First-principles data

scheelite-type BaWO4 [I41/a] | MACE-MPA-0 (machine-learned potential) | conventional cell volume: 423.4 Å³ | number of atoms in the cell: 24 | volume per atom: 17.64 Å³
CsKLi$_2$Cl$_4$ [I-4, tetragonal] | r2SCAN+rVV10 | conventional cell volume: 432.3 Å³ | number of atoms in the cell: 16 | volume per atom: 27.02 Å³